According to MS0, SnY$_2$C [P6$_3$/mmc, no. 194] has a unit cell volume of 179.3 Å³ and a number of atoms in the cell of 8.